| crystal | symmetry | theory | reflection dip wavelength λ_dip [nm] | reflectivity at the dip wavelength [%] |
|---|---|---|---|---|
| YNiAl3 | Pnma | r2SCAN meta-GGA | 520 | 48 |
| Ba3 F1 Sb2 | Cmcm, #63 | r2SCAN+rVV10 | 730 | 21 |
| La4NiIr2 | C2/m | r2SCAN meta-GGA | 480 | 38 |
| Er2CdGe2 | P4/mbm | r2SCAN meta-GGA | 690 | 45 |
| TaMn3Rh4 | P4/mmm | r2SCAN meta-GGA | 480 | 49 |
| Al1 Cr1 V2 | P4/mmm, #123 | r2SCAN meta-GGA | 460 | 53 |
| BaCa2Ag3 | P4/mmm | r2SCAN meta-GGA | 620 | 46 |
| Hg1 Li4 Mg2 Tl1 | P-4m2, #115 | r2SCAN meta-GGA | 580 | 12 |
| Bi2 La4 Se1 Sn1 | P2/m, #10 | r2SCAN+rVV10 | 610 | 34 |
| Sc2InP | R-3m | r2SCAN meta-GGA | 740 | 44 |
| C3 Hf1 Nb2 | Immm, #71 | r2SCAN meta-GGA | 500 | 30 |
| B2 La1 Os2 | Fddd, #70 | r2SCAN meta-GGA | 430 | 41 |
| Th6Mn23-type Y6Fe23 | Fm-3m, #225 | r2SCAN meta-GGA | 550 | 50 |
| tetragonal Mo2B | I4/mcm | r2SCAN meta-GGA | 440 | 52 |
| YPt7Sn2Ge2 | I4/mmm | r2SCAN meta-GGA | 520 | 52 |
| BaSrSb | F-43m | r2SCAN+rVV10 | 740 | 11 |
| Al1 Rh1 Ru1 V1 | F-43m, #216 | r2SCAN meta-GGA | 430 | 53 |
| Ir1 Sr3 Zn1 | Pmmn, #59 | r2SCAN meta-GGA | 470 | 42 |
| Ca1 Ge4 Ir4 Y1 | P4/mmm, #123 | r2SCAN meta-GGA | 440 | 37 |
| Ca4Y3ScSe8 | R-3m | r2SCAN meta-GGA | 540 | 6 |
| Ag3F2 | I4/mmm | r2SCAN meta-GGA | 620 | 10 |
| Bi2 Cs1 Tl6 | P4/mmm, #123 | r2SCAN+rVV10 | 690 | 56 |
| Bi4 In15 Sb1 | P4/mmm, #123 | r2SCAN+rVV10 | 480 | 78 |
| Ca1 Ge2 Pt2 | C2/m, #12 | r2SCAN meta-GGA | 420 | 37 |